{"compound": "PbSnTe2", "space_group": "R-3m", "system": "(0001) surface, ending in half a plane of Sn over Te", "method": "r2SCAN+rVV10", "calculated band gap energy at the crystal face [eV]": 0.52}
{"compound": "Bi2ZnF12", "space_group": "P-1", "system": "(010) surface, ending in half a plane of F over Bi, half a plane of F and Zn", "method": "r2SCAN+rVV10", "calculated band gap energy at the crystal face [eV]": 2.75}